Pb3SnSeTe3 [P4/mmm], +2% equibiaxial strain in (001) by optB88-vdW → minimum optical phonon frequency ω_min at the Γ point (imaginary modes negative) -66.13 1/cm
Cu3CaTe4 [P-43m] by SevenNet-l3i5 (machine-learned potential) → minimum optical phonon frequency ω_min at the Γ point (imaginary modes negative) 45.47 1/cm